First-principles data

RhSrF7 in P-1 by r²SCAN => cell volume V (Z = 2) 261.7 Å³
SnF2 in P41212 by LDA => cell volume V (Z = 4) 184.4 Å³